Formula	Space group	Functional	Result
TaAg3Se2S2	No. 31	r2SCAN+rVV10	cell volume V (16 atoms) 392.0 Å³
WMoPd4	P4/mmm	r2SCAN	unit cell volume (6 atoms) 89.88 Å³
ZnNi4VO8	No. 216	PBE+U	conventional cell volume (Z = 4) 591.9 Å³; volume per atom 10.57 Å³
Ba3GeO4	No. 123	HSE06	conventional cell volume 156.3 Å³; number of atoms in the cell 8; volume per atom 19.54 Å³